Crystal; Space group; Theory; Result
HfZr2CoNi2Al3; Amm2; GGA-PBEsol; "conventional cell volume 277.1 Å³; number of formula units Z 2; volume per atom 15.39 Å³"
BaPaRhIr intermetallic; P21/m, No. 11; r²SCAN; "unit cell volume 200.2 Å³; number of formula units Z 2"
beta-tin Si; -; SCC-DFTB (tight binding); "unit-cell volume 66.31 Å³; number of atoms in the cell 4"
Cs4KH3F2; Immm; r²SCAN+rVV10; "conventional cell volume 532.4 Å³; number of atoms in the cell 20"